Cu<sub>2</sub>PtSc<sub>4</sub>Mg (space group R-3m, rhombohedral); r2SCAN meta-GGA; electronic DOS in a window of about ±0.2 eV centered on the Fermi energy: 0.707 states/eV per atom
Al<sub>8</sub>W<sub>3</sub> (space group C2/m, monoclinic), (100) surface plane, 13.4 Å thin film; r²SCAN+SOC; electronic DOS in a window of about ±0.2 eV centered on the Fermi energy: 0.439 states/eV per atom